We ran r2SCAN+rVV10 on Ni(111) on ZnTiO3(10−14) (ilmenite structure) and found that its interface distance d_int is 1.33 angstrom. When W(110) on NaTaO3(010) (orthorhombic perovskite structure) is calculated with r2SCAN+rVV10, the interface distance d_int is 2.30 angstrom. When W(110) on a KBr(110) substrate is calculated with r2SCAN+rVV10, the interface distance d_int is 2.51 angstrom. We ran r2SCAN+rVV10 on Al(111) on HfC(110) (rock salt structure) and found that its interface distance d_int is 1.96 angstrom. We ran r2SCAN+rVV10 on Sb(0001) on a corundum-structured Al2O3(11−20) substrate and found that its interface distance d_int is 2.46 angstrom. We ran r2SCAN+rVV10 on Ru(0001) on a Sc2Si2O7(111) substrate and found that its interface distance d_int is 2.05 angstrom. When In(101) on CeO2(111) (fluorite structure) is calculated with r2SCAN+rVV10, the interface distance d_int is 2.37 angstrom. When Pb(111) on an YOF(0001) substrate is calculated with r2SCAN+rVV10, the interface distance d_int is 3.11 angstrom. When Au(111) on a BaF2(110) substrate is calculated with r2SCAN+rVV10, the interface distance d_int is 2.98 angstrom.